{"compound": "Co(0001) in contact with BaO(001)", "method": "r2SCAN+rVV10", "spacing [Å]": 2.56}
{"compound": "tetragonal vanadium mononitride (VN)", "space_group": "I41md", "method": "DFT-r2SCAN", "field gradient Vzz (V) [×10²¹ V/m²]": -1.33, "field gradient's asymmetry (V)": 0.01, "quadrupole coupling size (V) [MHz]": 1.68, "highest NQR line (V) [MHz]": 0.360, "field gradient Vzz (N) [×10²¹ V/m²]": -0.69, "field gradient's asymmetry (N)": 0.39}
{"compound": "orthorhombic CsRb2AuO2", "space_group": "Pnma", "method": "r2SCAN+rVV10", "calculated least direct gap [eV]": 2.27, "calculated band gap with spin-orbit coupling [eV]": 2.15}
{"compound": "monoclinic PbTiAs2O8", "space_group": "C2/m", "system": "biaxially strained by +3% in the (010) plane", "method": "DFT-HSE06", "volume [Å³/atom]": 14.9}
{"compound": "rhombohedral SrMg2Pd2Sn2", "space_group": "R-3m", "method": "DFT-r2SCAN", "absorption of a small sphere in water (400 to 700 nm) [μm²/μm³]": 29, "absorption of a small sphere in water (700 to 1350 nm) [μm²/μm³]": 5.7}
{"compound": "Sr3BN3", "space_group": "P4/mmm", "system": "interstitial H, in the growth that favours it most", "method": "r2SCAN with HSE06 band edges", "formation energy with Fermi level in mid gap [eV]": 0.05}
{"compound": "tetragonal Ti2TaMo5", "space_group": "P42/mmc", "method": "EAM (force field)", "volume [Å³/atom]": 16.2}
{"compound": "orthorhombic Y3RhPt2AlSn2", "space_group": "Amm2", "method": "DFT-r2SCAN", "field gradient Vzz (Sn) [×10²¹ V/m²]": -5.06, "field gradient's asymmetry (Sn)": 0.52}
{"compound": "MgRhF6", "space_group": "R-3", "method": "DFT-r2SCAN", "energy above hull [meV/atom]": 0.0, "cohesive energy [eV/atom]": 4.06, "density [g/cm³]": 4.10}
{"compound": "monoclinic Zr2TiTe6", "space_group": "C2/m", "method": "HSE06+D3(BJ)", "remark": "doubtful: it includes the strain energy of another functional's geometry", "formation energy [eV/atom]": -0.94}
{"compound": "tetragonal ScPd5Se", "space_group": "P4/mmm", "method": "DFT-r2SCAN", "mean interband ε2 from 800 to 2500 nm": 29}
{"compound": "CaV2O6", "space_group": "C2/m", "method": "DFT-r2SCAN", "calculated band gap [eV]": 3.20}
{"compound": "trigonal KTlTcBr6", "space_group": "P-31c", "method": "r2SCAN+rVV10", "sizes of spin moments (with spin-orbit coupling, Tc) [μB]": 2.18}
{"compound": "HfTiC2", "space_group": "R-3m", "method": "DFT-r2SCAN", "phonon-limited resistivity at 300 K [μΩ cm]": 13.8}
{"compound": "trigonal Sr2CaO3", "space_group": "P-3m1", "method": "r2SCAN with HSE06 band edges", "remark": "only lower bounds", "p type limit above valence band [eV]": 0.15, "n type limit below conduction band [eV]": -0.19}
{"compound": "monoclinic Sr2LuBiO6", "space_group": "C2/m", "method": "MS0", "volume [Å³/atom]": 14.8}